Simulation summary

- Rb2LiYP2 [P-4m2, No. 115]: PBEsol, harmonic, at constant volume isochoric heat capacity at T = 298 K from harmonic lattice dynamics (DFT-PBEsol) 139.2 J/(mol K)